Simulation summary

## SnNa2O3 in C2/m
r2SCAN shifted to the HSE06 gap results
refractive index at long wavelengths: 1.77
electronic permittivity: 3.12
refractive index at 589 nm: 1.80
birefringence at long wavelengths: 0.044
birefringence at 589 nm: 0.048
Abbe number: 35

## UTlO3 in Pm-3m
HSE results
computed band gap: 3.58 eV